Calculated properties

- SrPd₂S₃ (P4₁2₁2, #92): r²SCAN formation energy -1.03 eV/atom
- cubic CoSe₂ (Pa3̄, #205): rev-vdW-DF2 formation energy -0.33 eV/atom; vs experimental value: formation enthalpy -105.5 kJ/mol (298.15 K, selected mean of calorimetric and electrochemical cell values)